CePt2Sn2 (heavy fermion, approximate, low temperature) by measurement -> Sommerfeld coefficient 3500 mJ/(mol K²)
Ti (zone-refined, resistance ratio 110-145, fit 1.4-4.2 K) by measurement -> Sommerfeld coefficient 3.1 mJ/(mol K²)
CeCoIn5 (C/T at 0.1 K, 0.1 K) by measurement -> Sommerfeld coefficient 1000 mJ/(mol K²)
UGaRh (P-62m, Fe2P type) by measurement -> Sommerfeld coefficient 40 mJ/(mol K²)
Nb2AlC (MAX phase) by measurement -> Sommerfeld coefficient 6 mJ/(mol K²)
U3Ni3Sn4 (I-43d, Y3Au3Sb4 type) by measurement -> Sommerfeld coefficient 276 mJ/(mol K²)
Mg2Si0.2Sn0.8 (1.8e+20 carriers per cm³, n-type, Sb-doped (y = 0.015)) by measurement -> Sommerfeld coefficient 0.53 mJ/(mol K²)
Sc0.757In0.243 (P63/mmc, DO19, total at zero field, including spin-fluctuation enhancement) by measurement -> Sommerfeld coefficient 22 mJ/(mol K²)